| Crystal | Symmetry | Case | experiment | Method | Remark | Result |
|---|---|---|---|---|---|---|
| (11-20)-oriented GaInNAs surface | P3m1 | film 7.5 angstroms in thickness | - | PET-OMAD-S (machine-learned potential) | - | surface energy 0.53 J/m² |
| TlK3F4 | R3m | - | - | DFT (r2SCAN) | - | density 4.21 g/cm³; energy above competing phases 17 meV/atom; cohesive energy 3.67 eV/atom |
| magnesium monoxide | - | (001) biaxial strain, ε = -0.5% | unstrained MgO (Fm-3m): band gap = 7.8 eV (direct) | GW (G₀W₀@PBE) | - | calculated band gap 7.23 eV |
| MoVTa2C2 | P3m1 | - | - | optB88-vdW | - | calculated band gap 0.00 eV |
| HfSn | R-3m | (11-20) surface, 11.2 Å film | - | DFT (PBE) | - | density of states within about 0.2 eV of the Fermi level 0.849 states/eV per atom |
| HgTlBr3 | P4/mmm | - | - | DFT (r2SCAN) | - | electronic permittivity 5.50 |
| VZrC2 | R3m | - | - | DFT (PBE) | doubtful: it includes the strain energy of another functional's geometry | energy of formation -0.06 eV per atom |
| TiBa3Ge2O9 | C2/c | gap: G0W0 | - | the Bethe-Salpeter equation (on r2SCAN's bands) | - | binding energy of the lowest singlet exciton by the Bethe-Salpeter equation 2.181 eV; height of the first bright exciton above the lowest singlet 1299 meV; separation of the lowest singlet from the first that isn't dark 0.000 meV; height of the lowest singlet exciton above the lowest triplet 138.1 meV |
| ZnRb3P2H | Cm | - | - | DFT (r2SCAN) | - | volume 36.2 Å³ per atom |
| cadmium hafnate | Pnc2 | - | - | DFT (PBE) | - | density 8.59 g/cm³; energy above competing phases 76 meV/atom; cohesive energy 5.71 eV/atom |
| ZnAl2O4 spinel | Fd-3m | - | formation enthalpy = -2071 kJ/mol (298 K) | DFT (PBEsol) | - | energy of formation -2.69 eV per atom |
| Bi2Si2O7 | P-1 | - | - | DD-r2SCANH with spin-orbit coupling | - | calculated band gap 5.52 eV |
| A15 Ta3Si | - | - | - | DFT (PBEsol) | - | lowest optical phonon at the zone centre (negative if imaginary) -26.94 cm⁻¹ |
| MoTaTi2 | F-43m | spin-paired calculation | - | r2SCAN+rVV10 | - | density 9.34 g/cm³; cohesive energy 6.05 eV/atom; states at Fermi level 1.81 per eV per atom |
| AlScMg2Se5 | P3m1 | - | - | LAK | - | calculated excess of the least direct gap over the band gap in LAK 0.45 eV |
| BeHg3Te4 | P-43m | - | - | DFT (PBEsol) | - | bulk modulus 46 GPa |
| Cu2Ti2CsAs3 | P-4m2 | - | - | DFT (r2SCAN) | - | net moment 0.08 μB per atom |
| SiO2 | I222 | - | SiO2 (amorphous, fused quartz): density = 2200 kg/m³, or 2.2 g/cm³ (298 K); SiO2 (α-quartz, P3121): cohesive energy = 1857 kJ/mol (298 K, atomisation enthalpy at 25 °C) | DFT (PBE) | - | density 2.79 g/cm³; energy above competing phases 99 meV/atom; cohesive energy 6.29 eV/atom |
| AcSbTe | P4/nmm | - | - | r2SCAN+rVV10 | - | density 7.81 g/cm³; energy above competing phases 13 meV/atom; cohesive energy 4.53 eV/atom; states at Fermi level 0.18 per eV per atom |
| ordered Sn0.5Si0.5C | P-4m2 | - | - | DFT (PBEsol) | - | density 5.504 g/cm³; mean distance to the nearest neighbour 1.982 Å; mean distance from Si to its 4 nearest neighbours 1.928 Å; mean distance from Sn to its 4 nearest neighbours 2.144 Å |
| ordered SnTe0.25S0.25Se0.5 | - | freestanding sheet | - | DFT (PBE) | doubtful: it includes the strain energy of another functional's geometry | energy of mixing from Sn2SSe and Sn2TeSe as such sheets 17.70 meV/atom |
| Ga2PtSe4 | I4/m | - | - | r2SCAN+rVV10 | - | density 6.61 g/cm³; energy above competing phases 41 meV/atom; cohesive energy 3.86 eV/atom |
| Ag2ReCl6 | R-3 | freestanding sheet, 1-layer-thick film | - | DFT-LDA | - | surface ionization energy 6.33 eV |
| ordered Ba1.5Sr0.5ZnWO6 | R3m | - | - | DFT (r2SCAN) | - | volume 13.2 Å³ per atom |
| BiCaLi | P4/nmm | - | - | r2SCAN+rVV10 | - | energy of formation -0.94 eV per atom |
| AlPd2Ti | Fm-3m | at the lattice parameters of ZrPd2Al | - | DFT (r2SCAN) | - | density of states within about 0.2 eV of the Fermi level 0.853 states/eV per atom; mean Fermi velocity 3.144 10⁵ m/s |
| carbon | R-3m | freestanding sheet, 4-layer stack | - | rVV10 | - | cleavage energy 0.44 J/m² |
| Ca3NSb | Pm-3m | under uniaxial strain of +0.8% in the [001] direction | - | DFT (PBEsol) | - | density 3.815 g/cm³; mean distance to the nearest neighbour 2.602 Å; shortest distance from Ca to its first shell of neighbours 2.399 Å; longest distance from Ca to its first shell of neighbours 2.421 Å; mean transverse strain -0.130 % |
| Al2LuYO6 | P-3m1 | under uniaxial strain of +3.6% in the [0001] direction | - | HSE06@PBE | - | calculated smallest direct gap 5.730 eV |
| Nd2TiO2N2 | P42/ncm | no spin | - | DFT (r2SCAN) | - | density 6.88 g/cm³ |
| AgTlF6 | P-1 | - | - | DFT (r2SCAN) | - | net moment 0.00 μB per atom |
| ilmenite-type TlSbO3 | R-3 | - | - | r2SCAN+rVV10 | - | density 7.21 g/cm³; cohesive energy 4.17 eV/atom |